compound	space group	system	method	result
Sc6GeSb2Te3	C2/m	-	r2SCAN	imaginary part of the dielectric constant due to interband transitions at 3 eV 11; imaginary part of the dielectric constant due to interband transitions at 5 eV 7.6
L12 Pt3Ag	Pm-3m	+1.6% biaxial strain in the (001) plane	SevenNet-l3i5 (machine-learned potential)	softest optical mode frequency at q = 0 (negative if unstable) 92.13 cm⁻¹
CoMoP	No. 189	-	r2SCAN	T_C 15 K; T_MF 29 K; Weiss temperature 29 K; energy width of the spin-wave spectrum 121 meV
CaGeO3 (calcium metagermanate)	No. 88	O self-interstitial (O_i)	HSE06	transition level ε(+/2+) measured from the VBM 0.23 eV; transition level ε(+/2+) measured down from the CBM 4.34 eV; transition level ε(0/+) measured from the VBM 1.18 eV; transition level ε(0/+) measured down from the CBM 3.40 eV; transition level ε(2-/0) measured from the VBM 3.17 eV; transition level ε(2-/0) measured down from the CBM 1.40 eV